Simulation summary

Al8As3Sb5 (space group R3m); OFR2 (remark: doubtful: it includes the strain energy of another functional's geometry); formation energy: -0.3 eV per atom